- MgZnO2 (P3m1): r²SCAN volume 11.8 Å³/atom
- RuSbO4 (I4_1md), Mössbauer signal from 99Ru nuclei: r²SCAN Ru Mössbauer shift δ (w.r.t. Ru metal) -0.55 mm/s, eQV_zz(Ru) -0.96 mm/s, ruthenium electric field gradient (V<sub>zz</sub>) -12.4 ×10²¹ V/m², quadrupole asymmetry parameter for ruthenium 0.69
- BaZn<sub>2</sub>(BO<sub>3</sub>)<sub>2</sub> (P2<sub>1</sub>2<sub>1</sub>2<sub>1</sub>): r²SCAN average electron effective mass 0.48 m0
- RaMgBiH (P3m1): r2SCAN+rVV10 radium electric field gradient (V<sub>zz</sub>) 10.6 ×10²¹ V/m², quadrupole asymmetry parameter for radium 0.00, magnesium electric field gradient (V<sub>zz</sub>) -0.27 ×10²¹ V/m², quadrupole asymmetry parameter for magnesium 0.00, magnitude of the Mg quadrupole coupling constant 1.32 MHz, Mg NQR frequency ν<sub>NQR</sub> (highest line) 0.396 MHz
- Ag<sub>2</sub>InBi<sub>2</sub> (P2<sub>1</sub>/m): r2SCAN+rVV10 unscreened Drude plasma frequency ħω_p 5.27 eV, lowest principal unscreened plasma frequency 4.80 eV, lowest plasmon energy 10.96 eV, plasmonic FOM (−Re ε/Im ε) at 633 nm 0.85, solar absorptance of an opaque sample 24 %, fraction of daylight transmitted by a 10-nm-thick film 16 %
- CrGeSe<sub>3</sub> (P2<sub>1</sub>/m): r2SCAN+rVV10 ΔH<sub>f</sub> -0.53 eV/atom
- SbAs<sub>5</sub>S<sub>3</sub>Se<sub>6</sub> (Cm): r2SCAN+D3(BJ) unit cell dimension a 6.659 Å, unit cell dimension b 11.23 Å, unit-cell edge length c 9.674 Å, ρ 5.027 g/cc, mean distance to the closest neighbouring atom 2.462 Å, lattice angle β of the conventional cell 103.1 °
- D1a WNi<sub>4</sub>: GGA-PBEsol unit cell dimension a 5.668 Å, unit-cell edge length c 3.509 Å, ρ 12.33 g/cc, mean distance to the closest neighbouring atom 2.503 Å, average distance from W to its 12 nearest neighbors 2.520 Å [measured: a = 5.73 Å (tI10)]
- TiTa<sub>2</sub>P (Cmcm): r²SCAN B<sub>0</sub> 197 GPa
- CaLa2Rh (P63/mmc): r²SCAN calcium electric field gradient (V<sub>zz</sub>) 0.19 ×10²¹ V/m², quadrupole asymmetry parameter for calcium 0.00, magnitude of the Ca quadrupole coupling constant 0.190 MHz, Ca NQR frequency ν<sub>NQR</sub> (highest line) 0.041 MHz, lanthanum electric field gradient (V<sub>zz</sub>) -1.68 ×10²¹ V/m², quadrupole asymmetry parameter for lanthanum 0.00
- Ag2Ru5 (I4/mmm), on the lattice of Ag2Cu5: GGA-PBEsol lowest ω<sub>opt</sub>(Γ) (< 0 if imaginary) 110.5 cm-1
- Ba<sub>2</sub>LaSbO<sub>6</sub> (R-3), V<sub>Sb</sub> defect: DD-RSH-CAM transition level ε(-3/-1) measured from the VBM 3.31 eV, transition level ε(-3/-1) measured down from the CBM 3.92 eV, transition level ε(-5/-3) measured from the VBM 3.57 eV, transition level ε(-5/-3) measured down from the CBM 3.67 eV
- CaPt(BO3)2 (R-3), at 300 K: r²SCAN median speed of the phonons responsible for heat conduction along the easiest heat-flow direction 2.7 km/s, median lifetime of phonons carrying heat along the best-conducting direction 16 ps
- chalcopyrite ZnSiSb<sub>2</sub>, neutral V<sub>Zn</sub> defect, Zn-rich: r²SCAN defect formation enthalpy ΔH<sub>f</sub> 1.44 eV
- La<sub>8</sub>Ni<sub>2</sub>Ru (C2/m): r²SCAN J<sub>s</sub> 0.031 T, spin polarization at the Fermi level -1 %
- Rh(111) (Fm-3m)/AlF<sub>3</sub>(0001) (R-3c) stack: r2SCAN+rVV10 with HSE06 band edges (remark: this method failed a lab check: a barrier's change between two metals on one substrate) electron injection barrier 3.96 eV, hole injection barrier 6.79 eV